Computed values

Ba₄RhO₆ [I4/mmm] by r2SCAN -> energy of formation -2.4 eV/atom
Rh₂Ga₂Ge [P3̄m1] by HSE06 -> energy of formation -0.7 eV/atom
ordered Sr₀.₅Ca₀.₅AuP [P3̄m1] by r2SCAN -> energy of formation -1.0 eV/atom
PmScSiO₅ [Pbca] by r2SCAN -> energy of formation -3.6 eV/atom
HfIrCoIn [F-43m] by PBEsol -> energy of formation -0.5 eV/atom
Ca0.5Sr3.5IrO6 [R-3c], random alloy by r2SCAN -> energy of formation -2.5 eV/atom
Mg2Pt3Si2 [R3m] by r2SCAN -> energy of formation -0.7 eV/atom
MnAl₂Ge [P6₃/mmc] by r2SCAN -> energy of formation 0.0 eV/atom